First-principles data

TiNbMn₄ (space group P6₃mc), j: 0.9, double counting: fixed, bands: r2scan, kelvin: 600; r2SCAN+DMFT at 600 K with J = 0.9 eV and a fixed double counting, paramagnetic; paramagnet's gap by DMFT 0.0 eV; paramagnet's largest lasting local moment along one axis by DMFT 1.34 μB; largest instantaneous local moment along one axis by DMFT 2.51 μB
ScZrTiFe₆ (space group I-4m2), u: 6.2, double counting: fixed, bands: r2scan, kelvin: 600; r2SCAN+DMFT at 600 K with U = 6.2 eV and a fixed double counting, paramagnetic; paramagnet's gap by DMFT 0.0 eV; paramagnet's largest lasting local moment along one axis by DMFT 0.81 μB; largest instantaneous local moment along one axis by DMFT 1.97 μB